Calculated properties

According to r²SCAN, CaCrO$_4$ in I4$_1$/amd (remark: without LO-TO splitting) has a top zone-centre optical mode of 944 cm^-1.

At the r²SCAN+rVV10 level, CsTlI₂ in P4/mmm, tetragonal shows an n-type DOS effective mass of 0.43 m0, an effective conduction band density of states (300 K) of 7e+18 cm^-3, a CB1–CB2 separation of 0.48 eV, a hole effective mass m$_p$* of 1.0 m0, a density of states effective mass of holes of 3.0 m0 and an effective density of states in the valence band at 300 K of 1.3e+20 cm^-3.

According to r²SCAN+rVV10, Na2Pb3USe6 in C2/m has an E$_{coh}$ per atom of 3.90 eV per atom, a crystallographic density D$_x$ of 6.94 g cm⁻³ and an E$_{form}$ (SOC) of -1.031 eV per atom.

According to r²SCAN+SOC, positive charge carriers (holes) in Hg$_3$SeS$_2$ in Cc (remark: The undoped crystal's own electrons and holes change the coefficient by 10 μV/K or more up to 10¹⁹ per cm³ at 300 K, up to 10²⁰ at 600 K and up to 10²⁰ at 900 K, and the second set's often at heavier doping and lower temperature too. Those values, of which some even have their sign reversed, hang on the overlap, and on giving electrons and holes the same relaxation time. r2SCAN can close a real gap) has a Seebeck coefficient α for a doping density of 1e+18/cm³ at 900 K of -29 uV/K, a Seebeck coefficient α for a doping density of 1e+19/cm³ at 900 K of -3 uV/K, a Seebeck coefficient α for a doping density of 1e+20/cm³ at 900 K of 179 uV/K and a Seebeck coefficient α for a doping density of 1e+21/cm³ at 900 K of 127 uV/K.

At the r²SCAN level, LaAg(SO$_4$)$_2$ in P-1 shows a C$_{24}$ of -8.7 GPa, a C$_{25}$ of 4.7 GPa, a C$_{26}$ of 2.7 GPa, a C$_{34}$ of -8.2 GPa, a C$_{35}$ of 0.6 GPa and a C$_{36}$ of -5.5 GPa.

According to r²SCAN+rVV10, C$_{20}$H$_{28}$N$_2$O$_{10}$ in P-1 has an energy above the convex hull of 122 meV/atom, an E$_{coh}$ per atom of 4.77 eV per atom and a crystallographic density D$_x$ of 1.51 g cm⁻³.

According to r²SCAN, Na$_2$NbSe$_3$ in P-1 has an n-type DOS effective mass of 4.3 m0, an effective conduction band density of states (300 K) of 2.2e+20 cm^-3, a CB1–CB2 separation of 0.15 eV, a hole effective mass m$_p$* of 3.1 m0, a density of states effective mass of holes of 6.9 m0 and an effective density of states in the valence band at 300 K of 4.6e+20 cm^-3.

At the r²SCAN+U level, Mg30NiMnO32 in P4/mmm shows a total magnetic moment per atom of 0.05 μB per atom.

At the r²SCAN+rVV10 level, Pmmn CuTe(001) on F-43m GaP(110) (remark: this method failed a lab check: work of separation) shows a work of separation (WoS) of 0.292 J/m².

According to r²SCAN, a MgAg contact on AlN(000-1) has an interfacial energy of 1.85 J/m².

At the r²SCAN level, Mo$_4$Cr$_2$Ge$_3$C$_3$ in C2/c shows a calculated energy gap of 0.00 eV.

At the PET-OMat-S (machine-learned potential) level, Nb$_4$Li$_3$ in P6/mmm shows a lowest optical phonon frequency at Γ (imaginary shown as negative) of 26.63 cm^-1.